Computed values

SrScPd2Al in I-4m2
functional: DFT-r2SCAN
wavelength of the dip in reflectivity: 410 nm
reflectance at the dip: 41 %

ZrTiCSe in P-6m2
functional: DFT-r2SCAN
wavelength of the dip in reflectivity: 460 nm
reflectance at the dip: 31 %